First-principles data

K3F2Br (space group Immm) was studied in SevenNet-l3i5 (machine-learned potential), where its unit cell volume equals 318.3 Å³ and its number of atoms in the cell equals 12.